| formula | symmetry | theory | remark | result |
|---|---|---|---|---|
| Cu(IO3)2·2H2O | P2_1/c | r²SCAN+rVV10 | - | net magnetic moment 0.00 μB/formula unit |
| SrGa2Te4 | I-4 | HSE06 | - | total magnetic moment 0.00 μB/formula unit |
| Li3Mn3O4F4 | C2/m | PBE+U | another spin order may be lower | net moment 12.00 μB/formula unit |
| CuB9N9I | P-6 | r²SCAN | - | net moment per formula unit 0.00 μB |
| wurtzite CoO | P63mc | r²SCAN+U | - | total magnetic moment 0.00 μB/formula unit |
| In8IrO8 | Fm-3m | r²SCAN | - | net moment 1.00 μB/formula unit |
| (CH3NH3)2KRuBr6 | P-3m1 | r²SCAN+rVV10 | - | M_tot 1.00 μB per formula unit |
| RuCu3Si3 | R3 | r²SCAN | - | magnetic moment per formula unit 0.00 μB |
| Li6FeN4 | P42/nmc | r²SCAN | - | magnetic moment 0.00 μB per formula unit |
| MnFePt | I4mm | vdW-DF-cx | - | magnetic moment 0.00 μB/formula unit |
| HgSc(CO3)2 | R-3 | r²SCAN | - | total spin moment per formula unit 0.00 μB |
| RbTlTe | P31m | r²SCAN+rVV10 | - | total spin moment 0.00 μB/formula unit |
| ZnTaO3F | Amm2 | r²SCAN | - | net moment per formula unit 0.00 μB |
| Gd2Cu3Ga5 | Ibam | PBE+U | - | net moment per formula unit 0.00 μB |
| Sr4V3O9 | Immm | PBE | - | magnetic moment 0.00 μB/formula unit |
| hexagonal germania | - | r²SCAN+U+rVV10 | - | magnetic moment per formula unit 0.00 μB |